DFT results

We ran rev-vdW-DF2 on InGeTe₂ in R-3m (-1.5% (0001) biaxial strain) (remark: doubtful) and found that its strain energy is 2.457 meV/atom.
We ran PBEsol on CsSrH2F in P4/mmm (+3% biaxial strain in the (001) plane) and found that its strain energy is 5.160 meV/atom and its mean in-plane stress σ∥ (positive = tensile) is 1.348 GPa.
We ran PET-MAD-S 1.6 (machine-learned potential) on Hg₂SnSiAs₄ in I-4 (+2% biaxial strain parallel to (001), zero out-of-plane strain) and found that its strain energy is 8.645 meV/atom and its mean in-plane stress σ∥ (positive = tensile) is 2.514 GPa.
When MgPb₅SSe₅ in P2/m (+4.5% biaxial strain parallel to (001), zero out-of-plane strain) is calculated with PET-OMat-S (machine-learned potential), the strain energy is 31.99 meV/atom and the mean in-plane stress σ∥ (positive = tensile) is 3.476 GPa.
We ran PET-OMat-S (machine-learned potential) on Fe₂Mn₃Pt in P-3m1 (-1.2% (0001) biaxial strain) and found that its strain energy is 4.261 meV/atom and its mean in-plane stress σ∥ (positive = tensile) is -4.947 GPa.
When hexagonal WO₃ in P6/mmm (+2.25% [1-100]/[0001] shear strain) is calculated with AM05, the strain energy is 1.423 meV/atom and the shear stress σs is 1.344 GPa.
We ran SevenNet-0 (machine-learned potential) on ScMnPt₂ in P4/mmm (-1.2% (001) biaxial strain) and found that its strain energy is 1.459 meV/atom and its mean in-plane stress σ∥ (positive = tensile) is -1.230 GPa.
We ran rev-vdW-DF2 on Te2PtS6 in C2/m (+1.5% uniaxial strain along [010]) and found that its strain energy is 1.536 meV/atom and its σ_uniaxial (tensile > 0) is 1.433 GPa.
When Bi₂O₂Se in I4/mmm (uniaxial strain ε = +1% along [100]) is calculated with GAM, the strain energy is 0.572 meV/atom and the σ_uniaxial (tensile > 0) is 1.049 GPa.
When MgCdSSe in R3m (uniaxial strain ε = +0.75% along [0001]) is calculated with PBEsol, the strain energy is 0.280 meV/atom and the σ_uniaxial (tensile > 0) is 0.475 GPa.
When CrCo₃S₄ in P-43m (-1% (001) biaxial strain) is calculated with r2SCAN, the strain energy is 1.901 meV/atom and the mean in-plane stress σ∥ (positive = tensile) is -1.641 GPa.
We ran EAM (force field) on TiAuAl in P6₃/mmc (+1.5% biaxial strain parallel to (10-10), zero out-of-plane strain) and found that its strain energy is 5.047 meV/atom and its mean in-plane stress σ∥ (positive = tensile) is 2.949 GPa.
When BaTl2Se2O8 in R-3m (+1.8% shear strain between [0001] and [11-20]) is calculated with r2SCAN, the strain energy is 0.246 meV/atom and the shear stress σs is 0.257 GPa.
We ran PET-OMat-S (machine-learned potential) on Zr3PbC in Cmcm (+1.6% biaxial strain in the (010) plane, other dimensions held) and found that its strain energy is 8.695 meV/atom and its mean in-plane stress σ∥ (positive = tensile) is 4.265 GPa.
When MgZn₄Se₃Te₂ in Cm (+1% (001) biaxial strain) is calculated with r2SCAN, the strain energy is 1.318 meV/atom and the mean in-plane stress σ∥ (positive = tensile) is 0.811 GPa.
When HfZrMo₄O₁₆ in Pm (-0.8% (001) biaxial strain) is calculated with r2SCAN, the strain energy is 1.076 meV/atom and the mean in-plane stress σ∥ (positive = tensile) is -1.014 GPa.
We ran PET-OMat-S (machine-learned potential) on Mg₂Cd₂HgTe₅ in R3m (-3.6% (0001) biaxial strain) and found that its strain energy is 19.14 meV/atom and its mean in-plane stress σ∥ (positive = tensile) is -2.446 GPa.
We ran r²SCAN+D4 on CdZn4Se2Te3 in R3m (+1% uniaxial strain along [1-100]) and found that its strain energy is 0.534 meV/atom and its σ_uniaxial (tensile > 0) is 0.631 GPa.
When powellite (CaMoO₄) (uniaxial strain ε = +1.5% along [110]) is calculated with r2SCAN, the strain energy is 0.974 meV/atom and the σ_uniaxial (tensile > 0) is 1.586 GPa.
When Ga₃AlNAs₃ in Pm (+0.5% (001) biaxial strain) is calculated with PBEsol, the strain energy is 0.519 meV/atom and the mean in-plane stress σ∥ (positive = tensile) is 0.868 GPa.
We ran optPBE-vdW on Sb₄Se₃ in R-3m (uniaxial strain ε = -1% along [1-100]) and found that its strain energy is 0.510 meV/atom and its σ_uniaxial (tensile > 0) is -0.536 GPa.
When ZnAl₂SeTe₃ in P1 (-2.25% strain along the [001] axis, no transverse cell relaxation) is calculated with r²SCAN+SOC, the strain energy is 3.582 meV/atom and the σ_uniaxial (tensile > 0) is -1.772 GPa.
We ran MACE-MPA-0 (machine-learned potential) on MoCo₄Pt in F-43m (+3% (001) biaxial strain) and found that its strain energy is 21.60 meV/atom and its mean in-plane stress σ∥ (positive = tensile) is 9.053 GPa.
When MgO in Fm-3m (+1.5% uniaxial strain along [111]) is calculated with WC, the strain energy is 2.149 meV/atom and the σ_uniaxial (tensile > 0) is 4.945 GPa.